[PET-OMAD-S+D3(BJ) (machine-learned potential)] SnZnTe₂ in P6₃mc, atomically thin sheet, 1-layer slab: cleaving energy = 0.6 J m-2
[r²SCAN shifted to the HSE06 gap] Ge7Si25 in P1: long-wavelength refractive index = 3.40, high-frequency relative permittivity = 11.6, refractive index n (λ = 589 nm) = 3.88, birefringence in the long-wavelength limit = 0.004, optical birefringence at 589 nm = 0.012, direct absorption edge (α = 1 μm⁻¹) = 2.53 eV
[r²SCAN+rVV10 shifted to the HSE06 gap] C₁₂H₁₆AgBF₄N₄O₂ in P4̄: index of refraction at 589 nm for light polarized perpendicular to the c-axis = 1.55, refractive index n in the crystallographic c direction at λ = 589 nm = 1.63
[r²SCAN+U and HSE06] ZnCrSF₅ in P1: highest polar LO phonon frequency = 650 cm⁻¹
[DFT (r2SCAN)] SrMg₂Ir (100) in Cmcm, terminated by SrMg₂Ir over SrMg₂Ir: surface energy γ = 1.0 J m-2
[r²SCAN+rVV10] P21/c La2SiO5(010) on Fm-3m Pd(111) (remark: an idealized interface; this method failed its lab check): inverse areal capacitance of the interface with ions free to relax = 0.5 m²/F, relaxed-ion EOT penalty = 0.2 Å
[DFT (r2SCAN)] Y₃O₃S in R3̄, T = 300 K: frequency at which the normalised accumulated lattice thermal conductivity for 100 nm crystallites reaches 50% = 93 cm⁻¹, frequency at which the normalised accumulated lattice thermal conductivity for 100 nm crystallites reaches 90% = 190 cm⁻¹
[TASK] wulfenite (PbMoO4) in I41/a, on the r2SCAN structure: calculated Eg (direct) = 3.61 eV
[r²SCAN+rVV10] K₆MnZrTiO₄F₈ in C2/m: volume per atom = 15 Å³ per atom
[DFT (r2SCAN)] CaZn₂GaAl in Imm2: elastic tensor component C44 = 44.7 GPa, elastic tensor component C55 = 44.6 GPa, elastic tensor component C66 = 38.6 GPa
[DFT (r2SCAN)] IrRhCuSi in F4̄3m: lattice parameter a = 5.860 Å, density = 12.77 g/cc, mean NN distance = 2.537 Å
[DFT (r2SCAN)] CaNbN₂ (101̄4) in R3̄m (remark: on (10−14), N next to Ca, H to Ca and N): NH₃ dissociation barrier relative to the adsorbed molecule at the r2SCAN level = 0.45 eV, energy of the NH₃ dissociation transition state with the r2SCAN functional = -0.161 eV
[DFT (PBEsol)] orthorhombic-I ZrO₂ (remark: without LO-TO splitting): highest phonon wavenumber at q = 0 (without LO–TO splitting) = 773 cm⁻¹; vs measured: ZrO2 (monoclinic, P21/c): highest zone-centre phonon = 757 cm⁻¹ (highest Raman-active mode, Raman spectroscopy)
[r²SCAN with HSE06 band edges] K2(OH)Br in P21/m, Cl on O's site, in the growth that favours it most: defect formation energy E^f for a mid-gap Fermi level = 2.85 eV
[rev-vdW-DF2] BaSrSn₂Te₄ in P2/m: volume per atom = 36 Å³ per atom
[r²SCAN+U] CoCrO₄ in Cmcm: directionally averaged linear thermal expansion coefficient αL at 100 K = 4.7 10⁻⁶/K, directionally averaged linear thermal expansion coefficient αL at 200 K = 8.4 10⁻⁶/K, directionally averaged linear thermal expansion coefficient αL at 300 K = 9.8 10⁻⁶/K, directionally averaged linear thermal expansion coefficient αL at 400 K = 10.5 10⁻⁶/K, directionally averaged linear thermal expansion coefficient αL at 500 K = 10.9 10⁻⁶/K, directionally averaged linear thermal expansion coefficient αL at 700 K = 11.3 10⁻⁶/K
[DFT (r2SCAN)] Ti5Ga2Sb2 in Cmce, 121Sb Mössbauer spectrum: Sb isomer shift δ (vs. InSb) = 1.39 mm/s, Mössbauer quadrupole coupling of antimony = -3.52 mm/s, EFG tensor eigenvalue Vzz for Sb = 8.03 ×10²¹ V/m², η of the EFG at Sb = 0.65
[vdW-DF-cx] HoNiSb in F-43m (remark: 4f levels left out): calculated Eg (direct) = 1.22 eV
[DFT (r2SCAN)] Ca₂Rh₃AlSi₄ in P4̄m2: ρλ along the worst axis = 36.6 ×10⁻¹⁶ Ω m²
[HISS] tetragonal GeO₂, magnesium on the germanium site (Mg(Ge)), substitution level 1/8: calculated max. energy gap near EF = 3.608 eV, net magnetic moment of the simulation cell (spin only) = 2 Bohr magnetons, largest local spin magnetic moment μ_spin = 0.329 Bohr magnetons; vs measured: undoped GeO2 (rutile, P42/mnm): band gap = 4.6 eV
[DFT (r2SCAN)] LuIn₃ in Pm3̄m: bulk elastic modulus = 62 GPa
[DFT (r2SCAN)] RhIrZnGe in F4̄3m: unscreened plasma frequency = 4.87 eV, vF,rms = 5.21 ×10⁵ m/s, λ × ρ0 = 14.1 ×10⁻¹⁶ Ω m²
[DFT (r2SCAN)] Zr₂C in P3̄m1: formation enthalpy = -0.7 eV/atom
[r²SCAN+rVV10] C5H3N3 in P212121: conduction-band effective mass along b = 3.5 m₀, me* along a = 5.0 m₀, me* along c = 20 m₀
[PBEsol, with the gap widened to HSE06's] chalcopyrite CuAlS₂, carriers: electrons: optical dielectric constant ε∞ with the gap opened to match HSE06 = 5.5, static dielectric constant ε0 with a scissor correction to the HSE06 gap = 7.5
[r²SCAN+U] FeScIn2O6 in R3: electron effective mass = 12.00 m₀
[DFT (r2SCAN)] YbFe2Ge2 in I4/mmm, (103) surface, ending in Fe over Ge: work function = 4.1 eV
[r²SCAN+rVV10] Cs₂EuH₄ in I4/mmm: net magnetization = 0.0 μB/atom
[DFT (r2SCAN)] Y2PdIn8 in P4/mmm: Pd–In nearest-neighbor distance = 2.78 Å, first-neighbor distance r(In–In) = 3.03 Å, Y–In nearest-neighbor distance = 3.23 Å
[r²SCAN+U+rVV10] ZrGeO₃ in R3̄: density = 4.52 g/cc, E_compound − E_competing phases = 288 meV per atom
[r²SCAN+rVV10] Si₀.₆₇Ba₀.₃₃Ox glass (remark: a learned potential made the glass): mean Born charge of Ba = 2.62 e, mean Born charge of O = -1.79 e, mean Born charge of Si = 3.15 e
[r²SCAN+rVV10] Sr₂AlO₃Cl in P4/nmm: net magnetization = 0.0 μB/atom